(C6H8N2)(C6Br2F4) (P-1) by r2SCAN+rVV10 → cell volume V (28 atoms) 322.6 Å³
SbSeCl (C2/m) by r2SCAN+D3(BJ) → unit cell volume 330.0 Å³, number of formula units Z 4
PdGa (Pm-3m) by hybrid DFT (HSE06) → cell volume V (Z = 1) 29.39 Å³, volume per atom 14.70 Å³
Hf2Si (P-62m) by BEEF-vdW → conventional cell volume (9 atoms) 171.0 Å³
ThTa2N4 (Pmm2) by DFT (r2SCAN) → unit cell volume (Z = 2) 191.1 Å³
AlBNSb (P3m1) by rev-vdW-DF2 → volume of the unit cell (Z = 3) 180.5 Å³, volume per atom 15.04 Å³
CaLu2SbN (P4/mmm) by DFT (PBEsol) → unit cell volume 101.6 Å³, number of atoms in the cell 5
Hg2SSe (P-4m2) by vdW-DF2 → unit cell volume 127.9 Å³, number of formula units Z 1
NbRh2Al (Fm-3m) by DFT (PBEsol) → volume of the conventional unit cell 234.9 Å³, number of atoms in the cell 16
TlPrS2 (R-3m) by r2SCAN+rVV10 → cell volume (hexagonal axes, 12 atoms) 337.4 Å³
BiAs2InSe2Te4 (Pm) by r2SCAN+rVV10 → volume of the unit cell 586.1 Å³, number of atoms in the cell 20, volume per atom 29.30 Å³
In3GaN2SbP (Cm) by hybrid DFT (HSE06) → unit cell volume (Z = 2) 330.6 Å³
Cs2Ag2SeTe (P4mm) by SevenNet-0 (machine-learned potential) → unit-cell volume 207.8 Å³, number of formula units Z 1
Co3Ga2Ge2 (R-3m) by DFT (r2SCAN) → volume of the conventional unit cell (hexagonal axes) 267.2 Å³, number of atoms in the cell 21
Ni3Bi4 (C2/m) by DFT (r2SCAN) → cell volume (14 atoms) 301.4 Å³, volume per atom 21.53 Å³
ordered AlP0.5As0.5 (P3m1) by DFT (PBEsol) → conventional cell volume (12 atoms) 259.9 Å³, volume per atom 21.66 Å³
Ti4GaN2 (Cmcm) by DFT (r2SCAN) → volume of the unit cell 345.8 Å³, number of atoms in the cell 28
KSbO3 (I213) by DFT (r2SCAN) → conventional cell volume (40 atoms) 604.8 Å³, volume per atom 15.12 Å³
Mn2FeGe (P4/mmm) by DFT (r2SCAN) → volume of the conventional unit cell (4 atoms) 52.56 Å³, volume per atom 13.14 Å³
InF3 (R-3c) by PBE+D3 → unit cell volume (hexagonal axes) 363.1 Å³, number of atoms in the cell 24
Sb2H8IBr (P4mm) by vdW-DF-C09 → volume of the unit cell 185.8 Å³, number of formula units Z 1, volume per atom 15.48 Å³
MnFe2Ni3 (P4/nmm) by DFT (r2SCAN) (remark: doubtful: it relaxed to a cell whose proportions differ from the given one's by over 8%) → cell volume 139.6 Å³, number of formula units Z 2, volume per atom 11.63 Å³
Cu2ZnSiTe4 (Amm2) by r2SCAN+rVV10 → cell volume 421.3 Å³, number of formula units Z 2
Ba2Cd2As2O (I4/mmm) by DFT (r2SCAN) → cell volume V 362.7 Å³, number of atoms in the cell 14